DFT results

Formula, Space group, Method, Result
rhombohedral Sc₈As₃Te₃Se, R3̄m, r2SCAN+D3(BJ)+SOC, D(E) averaged from about 0.4 eV below to about 0.4 eV above EF 0.528 states/eV per atom
orthorhombic ordered Sr₀.₅Ca₀.₅Ru₂P₂, Cmmm, LAK, D(E) averaged from about 0.4 eV below to about 0.4 eV above EF 0.288 states/eV per atom
ZrTiZnN, P2/m, DFT (PBEsol), D(E) averaged from about 0.4 eV below to about 0.4 eV above EF 0.559 states/eV per atom; G_VRH 67.32 GPa; VRH-averaged elastic modulus E 173.3 GPa; highest zone-center phonon frequency of the computed cell 618.0 1/cm; energy relative to the composition-weighted average of Ti₂ZnN and Zr₂ZnN in their R3̄m forms 57.45 meV atom⁻¹; polycrystalline Poisson's ratio ν (Hill average) 0.287